formula	symmetry	functional	sizes of the largest moments within atomic spheres (V) [μB]
VF4	Cmmm	HSE06	0.76